Calculated properties

nickel disilicide (NiSi2) (space group Cmcm) by r2SCAN meta-GGA → unit cell volume 531.7 Å³, number of atoms in the cell 36, volume per atom 14.77 Å³
4H-SnS2 (space group P63mc) by rev-vdW-DF2 → unit cell volume (6 atoms) 138.4 Å³, volume per atom 23.07 Å³
AuTa2Zr (space group Ama2) by EAM (force field) → unit cell volume 321.1 Å³, number of formula units Z 4
ordered Cd0.5Zn0.5SnO3 (space group R3) by DFT (PBEsol) → unit cell volume (hexagonal axes, 30 atoms) 364.5 Å³, volume per atom 12.15 Å³